crystal, space group, method, frequency of the strongest IR mode [cm⁻¹], IIR of the strongest band [km/mol], summed IR intensity ΣI_IR [km/mol], largest ωLO among the polar modes [cm⁻¹]
YGaIrO₆, P3̄1c, r²SCAN and HSE06, 479, 3284, 10387, 734